Simulation summary

Q: What does r2SCAN+rVV10 with HSE06 band edges give for fluorine incorporated on the tellurium sublattice in ordered Mg$_{0.5}$Hg$_{0.5}$Te (I$\bar{4}$2d) (at the allowed chemical potentials that minimize its formation energy)?
A: The formation energy with Fermi level in mid gap is 1.30 eV.

Task: estimate the r2SCAN with HSE06 band edges result for magnesium incorporated on the yttrium sublattice in lutetium yttrium oxide (LuY$_{3}$O$_{6}$) (C2) (4c site at fractional coordinates (0.0, 0.28, 0.25), growth optimized for forming this defect).
Answer: formation energy with Fermi level in mid gap 0.61 eV

Task: estimate the r2SCAN with HSE06 band edges result for terbium incorporated on the sodium sublattice in sodium lanthanum gallium sulfide (NaLaGa$_{4}$S$_{8}$) (Fddd) (at the allowed chemical potentials that minimize its formation energy) (remark: further charges may be stable).
Answer: formation energy with Fermi level in mid gap 0.06 eV

Task: estimate the r2SCAN with HSE06 band edges result for carbon incorporated on the oxygen sublattice in magnesium diselenite (MgSe$_{2}$O$_{5}$) (Pbcn) (4c site at fractional coordinates (0, 0.43, 0.25), growth optimized for forming this defect) (remark: further charges may be stable).
Answer: formation energy with Fermi level in mid gap 6.49 eV

Task: estimate the r2SCAN with HSE06 band edges result for the ruthenium interstitial in 3C-silicon carbide (F$\bar{4}$3m) (at the allowed chemical potentials that minimize its formation energy) (remark: further charges may be stable).
Answer: formation energy with Fermi level in mid gap 7.19 eV

Task: estimate the r2SCAN with HSE06 band edges result for magnesium incorporated on the indium sublattice in strontium copper indium sulfide (SrCuInS$_{3}$) (P2$_{1}$/m) (at the allowed chemical potentials that minimize its formation energy) (remark: further charges may be stable).
Answer: formation energy with Fermi level in mid gap -0.33 eV

Q: What does r2SCAN+rVV10 with HSE06 band edges give for iron incorporated on the zinc sublattice in barium calcium zinc phosphide (BaCaZnP$_{2}$) (Cmc2$_{1}$) (at the allowed chemical potentials that minimize its formation energy)?
A: The formation energy with Fermi level in mid gap is 0.58 eV.

Q: What does r2SCAN with HSE06 band edges give for oxygen on the sulfur site in Sr$_{2}$CuGaO$_{3}$S (P4/nmm) (at the allowed chemical potentials that minimize its formation energy)?
A: The formation energy with Fermi level in mid gap is 1.10 eV.